First-principles data

Compound  Symmetry  Case  experimental value  Theory  Remark  Result
Fm-3m MgS(100) on Pbca HfO2(001), fit 2  -  -  -  r²SCAN+rVV10  -  work of separation per unit area 1.48 J/m2; shortest film–substrate distance 1.98 Å; dipole-induced potential shift at the interface -1.31 eV
Gd3Ga2  I4/mcm  -  -  DFT-r2SCAN  -  enthalpy of formation -0.57 eV per atom
Ag8Ge  I4/mmm  (100) surface, 4.3 Å film  -  DFT-PBEsol  -  workfunction 4.26 eV
NaCl-type thallium bromide  -  -  TlBr (Pm-3m): electronic permittivity 5.4 (table mostly at 300 K); TlBr (cubic, Pm-3m): refractive index 2.418 (at 589 nm)  DFT-HSE06  -  electronic contribution to the dielectric constant 4.57; refractive index n 2.14; birefringence 0.000; reflectivity below the band gap 0.131; electronic part of the polarisability (α$_{el}$) 9.33 Å³ per formula unit
monoclinic calcium lead sulfide (Ca$_{4}$PbS$_{5}$)  C2/m, monoclinic  -  -  DFT-r2SCAN  -  electron effective mass along b 0.39 mₑ; electron effective mass in a direction tilted 18 degrees from the a axis 0.49 mₑ; m$_{e}$* at 18° from the ab-plane normal 0.92 mₑ
hexagonal barium tantalum sulfide (BaTaS$_{3}$)  P6$_{3}$/mmc, hexagonal  -  -  DFT-r2SCAN  -  principal component of the electric field gradient at the barium site 1.75 ×10²¹ V/m²; Ba-site field-gradient asymmetry parameter 0.00; magnitude of e²qQ/h at the Ba site 9.98 MHz; maximum barium nuclear quadrupole resonance (NQR) frequency 4.99 MHz; principal component of the electric field gradient at the tantalum site -30.9 ×10²¹ V/m²; Ta-site field-gradient asymmetry parameter 0.00
triclinic vanadium molybdenum oxide (V$_{4}$Mo$_{2}$O$_{13}$)  P1, triclinic  -  -  r²SCAN+U with the gap of HSE06, with independent particles  -  365 nm k value of the film 0.50; index of refraction of the film at 365 nm 2.03
tetragonal iron nickel gallium nitride (Fe$_{2}$NiGaN)  P4/mmm, tetragonal  -  -  DFT-r2SCAN  -  iron 3d density of states at the Fermi energy per eV per iron atom 0.30; nickel 3d density of states at the Fermi energy per eV per nickel atom 0.18; gallium 4s density of states at the Fermi energy per eV per gallium atom 0.006; gallium 4p density of states at the Fermi energy per eV per gallium atom 0.058; nitrogen 2p density of states at the Fermi energy per eV per nitrogen atom 0.040
C2/c tantalum pentoxide (100) on a P6$_{3}$/mmc InGaO$_{3}$ (0001) substrate  -  -  -  r²SCAN+rVV10 with HSE06 band edges  -  E$_{v}$(film) - E$_{v}$(substrate) 0.47 eV; E$_{c}$(film) - E$_{c}$(substrate) 1.86 eV
CdI2-type zirconium diselenide  -  -  -  r²SCAN+rVV10 and r²SCAN  -  Raman shift Δν̃ of the most intense peak 195 1/cm; area percentage of the strongest Raman peak 87; differential Raman cross section per unit volume of the strongest line 11000 ×10⁻⁹ per cm per sr; total Raman scattering efficiency 12000 ×10⁻⁹ per cm per sr; directionally averaged high-frequency permittivity 10.63
monoclinic lanthanum tin oxide (La$_{2}$SnO)  C2/c, monoclinic  -  -  HSEsol  -  calculated E$_{g}$ 0.00 eV
orthorhombic intermetallic ScRu$_{3}$Ga$_{2}$  Cmmm, orthorhombic  -  -  DFT-r2SCAN  -  magnitude of e²qQ/h at the Ga site 9.01 MHz; maximum gallium nuclear quadrupole resonance (NQR) frequency 4.70 MHz
tetragonal intermetallic La$_{5}$RhZn$_{4}$  P4/mmm, tetragonal  -  -  DFT-r2SCAN  -  optical dielectric constant (real part, 633 nm) -1.1; imaginary permittivity ε″ at 633 nm 19
Li4Yb(BO3)2  Pnnm  -  -  DFT-r2SCAN  -  density of states at the Fermi level 0.12 per eV per atom
Pm$\bar{3}$m ZrRu (100)/P4$_{2}$/nmc hafnium oxide (001)  -  -  -  r²SCAN+rVV10  this method failed a lab check: work of separation  work of separation per unit area 2.42 J/m2
tetragonal Hf$_{2}$ON$_{2}$  I4/mmm, tetragonal  C replacing O ($\mathrm{C_{O}}$)  -  r²SCAN with HSE06 band edges  -  transition level (2+/0) above E$_{v}$ 0.04 eV; transition level (2+/0) below E$_{c}$ 2.98 eV; acceptor level (0/-) above E$_{v}$ 2.14 eV; acceptor level (0/-) below E$_{c}$ 0.89 eV; double acceptor level (-/2-) above E$_{v}$ 2.97 eV; double acceptor level (-/2-) below E$_{c}$ 0.05 eV